Na2USiO6 in I4_1/acd was studied in DFT (r2SCAN), where its E_f equals -2.84 eV/atom.

LuPSe4 in P-1 was studied in r2SCAN+rVV10, where its E_f equals -0.93 eV/atom.

Within hybrid DFT (HSE06), LaMgBi2 in I4/mmm is found to have an E_f of -0.74 eV/atom.

Within r2SCAN+rVV10, Ag5PuBr12 in C2/m is found to have an E_f of -0.67 eV/atom.

K2Ba(UO2)2(As2O7)(SeO4)2 in C2/c (no spin) was studied in r2SCAN+rVV10, where its E_f equals -2.03 eV/atom.

Within DFT (r2SCAN), Ti2CoCu in P4/mmm is found to have an E_f of -0.23 eV/atom.

ZrNb2MoS8 in P3m1 was studied in DFT (LDA) (remark: doubtful), where its E_f equals -1.22 eV/atom.

Within r2SCAN+rVV10, OsICl6 in C2/m is found to have an E_f of -0.54 eV/atom.

Cs3TlCl4 in I4/mmm was studied in DFT (PBEsol), where its E_f equals -1.75 eV/atom.

CoPtF6 in P-31c was studied in DFT (PBEsol), where its E_f equals -1.48 eV/atom.

Within DFT (r2SCAN), Sc2IrO6 in P42/mnm is found to have an E_f of -2.42 eV/atom.

Within BEEF-vdW, Cs2SN2 in R-3m is found to have an E_f of -0.68 eV/atom.

Within DFT (r2SCAN), Ce2PdGa12 in P4/nbm is found to have an E_f of -0.47 eV/atom.

Within r2SCAN+rVV10, hafnium disulfide in R-3m is found to have an E_f of -1.78 eV/atom.

Within DFT (PBEsol), Y3Ru2Au in P4/mmm is found to have an E_f of -0.50 eV/atom.

Within r2SCAN+rVV10, Te2S3Cl in P-1 is found to have an E_f of -0.14 eV/atom.

Within DFT (r2SCAN), Pb3TiO5 in P2_1 is found to have an E_f of -1.94 eV/atom.

Ti2Co2PdAl5 in P4/mbm was studied in DFT (r2SCAN), where its E_f equals -0.50 eV/atom.

millerite (nickel(II) sulfide) in R3m was studied in DFT (r2SCAN), where its E_f equals -0.45 eV/atom. In experiments on it, the formation enthalpy is -82 kJ/mol, or -0.425 eV/atom (millerite, 298.15 K).

Within DFT (r2SCAN), Ce2Pt2In in P4/mbm is found to have an E_f of -1.12 eV/atom.

Within DFT (r2SCAN), a configurationally random alloy of Mo1.25Ta3.75Si3 in I4/mcm is found to have an E_f of -0.57 eV/atom.

Within PET-OMAD-S (machine-learned potential), Al5PAs3Sb in Imm2 is found to have an E_f of -0.37 eV/atom.

Within DFT (r2SCAN), YCu2Si2 in P4/nmm is found to have an E_f of -0.56 eV/atom.

rutile manganese(II) fluoride in P4_2/mnm was studied in RPBE, where its E_f equals -2.35 eV/atom. When it is measured, the formation enthalpy is -189 kcal/mol (298 K).

Cd7SSe4Te2 in R-3m was studied in MACE-MPA-0 (machine-learned potential), where its E_f equals -0.42 eV/atom.

ZrFe5 in F-43m was studied in r2SCAN+rVV10, where its E_f equals -0.12 eV/atom.

K3Ce3GeSe8 in R-3m was studied in r2SCAN+rVV10, where its E_f equals -1.60 eV/atom.

LiYPtSn in F-43m was studied in DFT (r2SCAN), where its E_f equals -1.01 eV/atom.

V4Mo2O13 in P1 was studied in r2SCAN+U, where its E_f equals -2.18 eV/atom.

Within DFT (r2SCAN), La6Pt2Sn in Immm is found to have an E_f of -0.79 eV/atom.

V3W in P4/mmm was studied in DFT (r2SCAN), where its E_f equals -0.04 eV/atom.

Within DFT (r2SCAN), La2Ni3Pd4 in Fmmm is found to have an E_f of -0.50 eV/atom.